Calculated properties

monoclinic B3O2F5 in Cc by r²SCAN, of the electrons alone, at long wavelengths → n_max − n_min 0.061, optical index n 1.379